{"formula": "Ba3InP3", "sg": "Pnma", "xc": "r2SCAN+rVV10 shifted to the HSE06 gap", "refractive index in the long-wavelength limit": 2.92, "electronic part of the relative permittivity (ε_el)": 8.51, "refractive index n (λ = 589 nm)": 3.41, "double refraction at long wavelengths": 0.082, "birefringence value (Δn) at λ = 589 nm": 0.183, "energy at which direct absorption first reaches 1 per micrometre [eV]": 1.54}